Simulation summary

tetragonal BaZn2Ge2 (I4/mmm)
functional: r2SCAN
density of states at the Fermi energy: 0.31 per eV per atom

triclinic Hg2HfCl5 (P-1)
functional: r2SCAN+rVV10
density of states at the Fermi energy: 0.062 per eV per atom

monoclinic Ba5InBr5 (C2/m)
functional: r2SCAN+rVV10
density of states at the Fermi energy: 0.21 per eV per atom

tetragonal Ca2Ir4GeAs3 (P-4m2)
functional: r2SCAN
density of states at the Fermi energy: 0.31 per eV per atom

monoclinic La2Ag2Zn3 (C2/m)
functional: r2SCAN
density of states at the Fermi energy: 0.58 per eV per atom

monoclinic Y3Co2Ge4 (C2/m)
functional: r2SCAN
density of states at the Fermi energy: 0.36 per eV per atom

tetragonal BaAg6Si2 (P4/mmm)
functional: r2SCAN
density of states at the Fermi energy: 0.27 per eV per atom

tetragonal Dy2CdGe2 (P4/mbm)
functional: r2SCAN
density of states at the Fermi energy: 0.28 per eV per atom

orthorhombic Mn2NiSn3 (Cmmm)
functional: r2SCAN
density of states at the Fermi energy: 0.55 per eV per atom

Fe2B7 (Pbam)
functional: r2SCAN
density of states at the Fermi energy: 0.17 per eV per atom

Nb2Zn2Al (Cmmm)
functional: r2SCAN
density of states at the Fermi energy: 0.48 per eV per atom

monoclinic MgScNb2N4 (P2/m)
functional: r2SCAN
density of states at the Fermi energy: 0.39 per eV per atom

tetragonal TiMo2B2 (P4/mbm)
functional: r2SCAN
density of states at the Fermi energy: 0.21 per eV per atom

tetragonal Ca4AuBiO (I4mm)
functional: r2SCAN+rVV10
density of states at the Fermi energy: 0.24 per eV per atom

orthorhombic CaPdGe (Pnma)
functional: r2SCAN
density of states at the Fermi energy: 0.48 per eV per atom

BaCe4S8 (C2/m)
functional: r2SCAN+rVV10
density of states at the Fermi energy: 1.58 per eV per atom

monoclinic Sr2NiPtO6 (P21/c)
functional: r2SCAN+U
density of states at the Fermi energy: 0.34 per eV per atom

YNbGe (P4/nmm)
functional: r2SCAN
density of states at the Fermi energy: 0.32 per eV per atom

monoclinic La3BiNSe (P21/m)
functional: r2SCAN+rVV10
density of states at the Fermi energy: 0.49 per eV per atom

TaAs (P-6m2)
functional: r2SCAN
density of states at the Fermi energy: 0.14 per eV per atom

rhombohedral Y8Ge3PSe3 (R-3m)
functional: r2SCAN+rVV10
density of states at the Fermi energy: 0.30 per eV per atom

AcAlIO6 (P312)
functional: r2SCAN
density of states at the Fermi energy: 0.085 per eV per atom

tetragonal Hf2Ru5ZnB2 (P4/mbm)
functional: r2SCAN
density of states at the Fermi energy: 0.69 per eV per atom

monoclinic Y4AsPTe2 (P2/m)
functional: r2SCAN+rVV10
density of states at the Fermi energy: 0.38 per eV per atom